Simulation summary

With r2SCAN+rVV10, we obtain for Tl2USnSe4 (space group P2/m) a magnetic moment per formula unit of 2.0 μB. With EV93, we obtain for CrFe<sub>3</sub>Co<sub>4</sub> (space group No. 42) (remark: doubtful; another spin order may be lower) a magnetic moment per formula unit of 8.41 μB.